| formula | symmetry | system | method | remark | result |
|---|---|---|---|---|---|
| Zr4SrSe8 | R-3m | - | r2SCAN+rVV10 | - | G-modulus 26 GPa; Young's modulus 64 GPa |
| BaGeN2 | I-42d | - | r2SCAN | - | density-of-states mass of conduction electrons 3.2 m_e; electron effective density of states (Nc) at 300 K 1.4e+20 cm^-3; energy separation between the two lowest conduction bands 0.00 eV; effective mass of holes 1.3 m_e; mh* (DOS) 3.0 m_e; effective density of states at the valence band edge at 300 K 1.3e+20 cm^-3 |
| TiLa2O5 | P2_1/c | - | HSE06 | - | calculated bandgap energy 4.4 eV |
| Li8GeO6 | P6_3cm | - | r2SCAN | - | static εr 7 |
| monoclinic ZrO2 | P2_1/c | Ca_Zr–Cl_O pair | r2SCAN | the host may rearrange around Ca_Zr–Cl_O(+1) | metastable E(+/0) - E_VBM 0.61 eV |
| C10H9N3O2S | P-1 | - | r2SCAN | - | r2SCAN band gap without spin-orbit coupling 3.05 eV |
| ScAlN2 | R3m | +3% uniaxial strain along [0001] | PBEsol | - | mean transverse normal strain -0.693 % |
| CuNaC2 | P4/mmm | - | vdW-DF3-opt2 | - | lowest Γ-point phonon frequency excluding acoustic modes (imaginary reported as negative) 88.71 cm-1 |
| MoC3OS2Cl7 | Pc | - | r2SCAN+U+rVV10 | - | valence band edge splitting ΔEv between spin channels 0.41 eV; spin splitting between the conduction band edges 0.00 eV |
| Cs4AgI2Cl | P2/m | - | r2SCAN+rVV10 | - | mh* (∥ b) 1.4 m_e; effective hole mass 5° away from the [10−1] direction 6.7 m_e; effective hole mass 5° away from the [101] direction 35 m_e |
| SnNiCeH | Pnma | - | r2SCAN | - | G-modulus 46.3 GPa; Young's modulus 116 GPa; negative ratio of transverse to axial strain 0.26; volumetric mass density 7.86 g cm⁻³; B 78.2 GPa; A^U 0.21 |
| InZnZr2 | - | thin film exposing the (100) face, about 11 Å thick ({110} on the underlying tetragonal axes), with Cd for the outermost In | vdW-DF-cx | - | work function 3.4 eV |